First-principles data

Formula	Space group	System	measured	Method	Remark	Formation enthalpy [eV per atom]
Ce2H2TeSe	P-3m1, No. 164	-	-	r²SCAN	-	-1.52
YSF	C2/m	-	-	HSE	-	-3.19
LaZnIn4	P2_1/m, No. 11	-	-	r²SCAN	-	-0.37
Bi2CoO6	Pnnm, No. 58	-	-	r²SCAN+U	-	-1.06
Mg2UO2(PO4)2	C2/m, No. 12	-	-	r²SCAN	-	-2.92
MgBeSi2As4	I-4, No. 82	-	-	MACE-MPA-0 (machine-learned potential)	-	-0.22
Cs10CrO5(N3)5F	P1, No. 1	-	-	r²SCAN+rVV10	-	-0.92
NdYbSe3	Cmcm	-	-	r²SCAN+rVV10	-	-2.06
Sc4C2SbTe	P-6m2, No. 187	-	-	SevenNet-0 (machine-learned potential)	-	-0.88
Na4Ca2SiP4	Cc, No. 9	-	-	r²SCAN	-	-0.85
GdBi30CrSe40S8	P1, No. 1	-	-	r²SCAN+rVV10	-	-0.45
Sr2NiP	Amm2	-	-	r²SCAN	-	-0.66
MgGeO3	R3	R3 order with 88% unlike pairs	MgGeO3 (phase not stated): formation enthalpy -1208.3 kJ/mol (298 K)	GGA-PBEsol	-	-2.17
Rb3RhCl6	P-3m1	-	-	rev-vdW-DF2	doubtful: it includes the strain energy of another functional's geometry	-1.59
Th2SbON	P3m1	-	-	r²SCAN+rVV10	-	-2.35
chalcopyrite copper gallium telluride	-	-	formation enthalpy -168.2 kJ/mol	r²SCAN	-	-0.35
CaGe2O5	Pbam	-	-	SCAN+rVV10	doubtful: it includes the strain energy of another functional's geometry	-2.39
Sb2Po	P-3m1, No. 164	-	-	r²SCAN+rVV10	-	-0.02
Cu2Ga2Se2TeS	C2	-	-	PET-MAD-S 1.6 (machine-learned potential)	-	-0.54
Mg2CdZn3Se6	P3m1, No. 156	-	-	GGA-PBEsol	-	-0.81
Zr3BS2	C2/m, No. 12	-	-	r²SCAN	-	-1.51
MgV4Ru5	P4/mmm	-	-	r²SCAN	-	-0.34
Pb5S2I6	C2/m, No. 12	-	-	OFR2	-	-0.66
LaRhBN	P4/nmm, No. 129	-	-	optPBE-vdW	-	-1.20